DFT results

PBEsol predicts that Ce2CuO4 (space group I4/mmm) has a volume of the conventional unit cell (Z = 2) of 180.7 Å³.